compound; space group; case; theory; remark; result
HfCr3GaSe8; R3m; at 300 kelvin; r2SCAN meta-GGA; -; "ω at 50% κph accumulation 33 1/cm; ω at 90% κph accumulation 74 1/cm"
Ba2TiSnO6; Fm-3m; -1.5% biaxial strain in the (001) plane; AM05; -; mean atomic volume 13.2 Å³ per atom
MoW4Ge5Si5; Cm; neutral silicon vacancy (V_Si) (site 3 of 5), supercell size: 30 atoms, reference: pure elements; r2SCAN meta-GGA; -; defect formation enthalpy ΔHf 2.15 eV
UCr4Se8; R-3m; -; r2SCAN meta-GGA; -; "dNN(Cr–Se) 2.53 angstrom; dNN(U–Se) 2.81 angstrom"
Bi4RhLa2; P-4m2; -; r2SCAN+rVV10; -; "⟨q_Bader⟩(La) 1.50 e; ⟨q_Bader⟩(Rh) -0.90 e; ⟨q_Bader⟩(Bi) -0.52 e"
Mg2RhIrO8; Cmmm; -; r2SCAN meta-GGA; -; "Re(ε) at 633 nm 3.2; imaginary relative permittivity (2nk) at 633 nm 17"
Sr2PtH4; I4/mmm; -; r2SCAN meta-GGA; -; "lowest ω_opt(Γ) (< 0 if imaginary) 83.53 1/cm; mean electronic dielectric constant ε∞ 7.758; directionally averaged long-wavelength refractive index 2.785"
Fm-3m Al(110) on Fm-3m PtSn2(110); -; -; r2SCAN+rVV10; -; "work of separation 1.47 J/m^2; minimum interfacial distance 2.52 angstrom; Φ(Al) − Φ(PtSn2) -0.34 eV"
CaRh2GeP; I4mm; -; r2SCAN meta-GGA; -; "modulus of rigidity (G) 67.1 GPa; Young's modulus 170 GPa; Poisson's ratio σ 0.27; volumetric mass density 6.93 g/cc; bulk modulus −V(∂P/∂V) 122 GPa; universal anisotropy index A^U 0.29"
IrBa2SbN; P4/mmm; -; r2SCAN+rVV10; -; DOS at EF 0.30 per eV per atom
AlTl2KF6; Fm-3m; -; r2SCAN meta-GGA; -; "Bader volume averaged over K sites 16.8 Å³; Bader volume averaged over Tl sites 28.5 Å³; Bader volume averaged over Al sites 3.0 Å³; Bader volume averaged over F sites 14.2 Å³"
BeP2 (beryllium diphosphide); P2_1/c; p-type transport; HSE06 with spin–orbit coupling; -; "maximum PF/τ at 300 K 11 ×10¹⁰ W/(m K² s); maximum PF/τ at 600 K 23 ×10¹⁰ W/(m K² s); maximum PF/τ at 900 K 36 ×10¹⁰ W/(m K² s)"
WNbTe4; Cm; free-standing 2D crystal, 2 monolayers; rev-vdW-DF2; -; "average nearest-neighbor distance ⟨dNN⟩ 2.745 angstrom; distance between the outermost atomic planes 10.73 angstrom; average interlayer distance d 6.896 angstrom"
Al5Ir2Sr; Immm; -; r2SCAN meta-GGA; -; "hyperbolic bandwidth 0.00 eV; average interband ε₂ between 800 and 2500 nm 35"
Rb2GeOSeS; C2/m; -; r2SCAN+rVV10; -; mean atomic volume 28.2 Å³ per atom
alpha-quartz silicon dioxide; -; magnesium-phosphorus pair (Mg_Si–P_Si); r2SCAN meta-GGA; "the host may rearrange around Mg_Si–P_Si(+1); the host may rearrange around Mg_Si(0)"; pair binding energy for Mg_Si× + P_Si• -> (Mg_Si-P_Si)• (positive means attraction) 1.05 eV